| crystal | functional | remark | result |
|---|---|---|---|
| Ni3Au on amorphous HfO2 | r2SCAN with HSE06 band edges | a learned potential made the glass; doubtful | Schottky barrier Φp 3.46 eV |
| a-Zr0.6Nd0.4O1.8–GaN interface | r2SCAN with hybrid band edges | a learned potential made the glass; 4f levels left out | VBO (hole barrier) 0.927 eV |
| TiW on an a-ZrO2 substrate | r2SCAN with HSE06 band edges | a learned potential made the glass; doubtful | Schottky barrier Φp 4.19 eV |
| crystalline Ta3YN4 on an a-Al2O3 substrate | r2SCAN with HSE06 band edges | a learned potential made the glass; doubtful | Schottky barrier Φp 4.756 eV |
| TiSi on an a-Al2O3 substrate | r2SCAN with HSE06 band edges | a learned potential made the glass; doubtful | Schottky barrier Φp 4.51 eV |
| crystalline Mo3Ni on an a-Al2O3 substrate | r2SCAN with HSE06 band edges | a learned potential made the glass; doubtful | Schottky barrier Φp 4.05 eV |
| CrHf on an a-SiO2 substrate | r2SCAN with HSE06 band edges | a learned potential made the glass; doubtful | Schottky barrier Φp 5.58 eV |
| crystalline Nb3ScN4 on an a-HfSiO4 substrate, interfacial oxygen 2 nm⁻² | r2SCAN with HSE06 band edges | a learned potential made the glass; doubtful | Schottky barrier Φp 3.821 eV |
| monolayer Bi2Se3 on Nb2CS2 | r2SCAN+rVV10 with HSE06 band edges | this method failed a lab check: a barrier's change between two contacts, against spectra | Schottky barrier Φp 0.842 eV |
| crystalline NiRe on amorphous ZrO2 with 2 O/nm² between them | r2SCAN with HSE06 band edges | a learned potential made the glass; doubtful | Schottky barrier Φp 3.384 eV |
| amorphous Hf0.8Ho0.2O1.63N0.18 on GaN | r2SCAN with hybrid band edges | a learned potential made the glass; 4f levels left out | VBO (hole barrier) 0.297 eV |
| 1L-PbI2/Bi(01-12) interface | r2SCAN+rVV10 with HSE06 band edges | this method failed a lab check: a barrier's change between two contacts, against spectra | Schottky barrier Φp 2.66 eV |
| amorphous Zn0.6Si0.4O1.4 on 4H-SiC | r2SCAN with hybrid band edges | a learned potential made the glass | VBO (hole barrier) 2.485 eV |
| largely disordered MgRu on amorphous Al2O3 with 4.5 O/nm² between them | r2SCAN with HSE06 band edges | a learned potential made the glass; doubtful | Schottky barrier Φp 4.811 eV |
| crystalline Os on amorphous ZrO2 | r2SCAN with HSE06 band edges | a learned potential made the glass; doubtful | Schottky barrier Φp 3.341 eV |
| monolayer BiOCl on Mo(110) | r2SCAN+rVV10 with HSE06 band edges | the sheet didn't stay whole; this method failed a lab check: a barrier's change between two contacts, against spectra | Schottky barrier Φp 3.678 eV |
| a-Nd0.7Al0.3O1.5–4H-SiC interface | r2SCAN with hybrid band edges | a learned potential made the glass; 4f levels left out | VBO (hole barrier) 1.93 eV |
| HfV on an a-Al2O3 substrate | r2SCAN with HSE06 band edges | a learned potential made the glass; doubtful | Schottky barrier Φp 4.75 eV |
| crystalline TaZrN2 on an a-ZrO2 substrate, interfacial oxygen 7 nm⁻² | r2SCAN with HSE06 band edges | a learned potential made the glass; doubtful | Schottky barrier Φp 3.496 eV |
| largely disordered Zn3Au on an a-Al2O3 substrate, interfacial oxygen 4.5 nm⁻² | r2SCAN with HSE06 band edges | a learned potential made the glass; doubtful | Schottky barrier Φp 3.897 eV |
| MoC(10-10)/Ge4As2Te7(0001) stack | r2SCAN+rVV10 with HSE06 band edges | this method failed a lab check: a barrier's change between two metals on one substrate | Schottky barrier Φp -0.01 eV |
| AlIr on an a-HfO2 substrate | r2SCAN with HSE06 band edges | a learned potential made the glass; doubtful | Schottky barrier Φp 3.941 eV |
| NbNi on an a-HfSiO4 substrate | r2SCAN with HSE06 band edges | a learned potential made the glass; doubtful | Schottky barrier Φp 4.324 eV |
| a-Si0.6Nd0.4O1.8–4H-SiC interface | r2SCAN with hybrid band edges | a learned potential made the glass; 4f levels left out | VBO (hole barrier) 2.14 eV |